First-principles data

compound  space group  case  theory  volume [A^3/atom]
GeSi6Sn  Cm  -  SG4  22
AlMn2Mo  Fm-3m  (001)-plane biaxial strain: -4.5%  MACE-MPA-0 (machine-learned potential)  13
MoO6Zn3  R3  -  r²SCAN  11
BaPtZn2  Cmcm  -  r²SCAN  23
InSr4  P21/c  -  r²SCAN  48
CaGePt3  P4/nmm  -  r2SCAN+rVV10  18
N4TbTiV  Pna21  -  r²SCAN  13
Al4W  I4/m  -  HSE06  15